DFT results

HfZrSn2O6 (space group P21/m) / r2SCAN+rVV10 / volume of the conventional unit cell 293.4 Å³ / number of atoms in the cell 20
CuPt-ordered InAlP2 (space group R3m) / DFT-r2SCAN / volume of the unit cell (hexagonal axes) 275.7 Å³ / number of formula units Z 3 / volume per atom 22.98 Å³
Chevrel phase Mo6LiS8 / DFT (LDA) / unit cell volume (hexagonal axes) 774.5 Å³ / number of formula units Z 3 / volume per atom 17.21 Å³
Al2PAs (space group P3m1) / DFT-PBE / unit cell volume 89.01 Å³ / number of atoms in the cell 4
HfZrTa2W4C8 (space group P-1) / DFT-r2SCAN / unit cell volume 177.8 Å³ / number of atoms in the cell 16
La17Sc6WO36 (space group P1) / DFT-HSE06 / unit cell volume (60 atoms) 966.6 Å³
Ba8Zn3HgO12 (space group P1) / DFT-HSE06 / unit cell volume 431.3 Å³ / number of formula units Z 1
TlSe-type InTe / r2SCANh / cell volume V (Z = 8) 531.9 Å³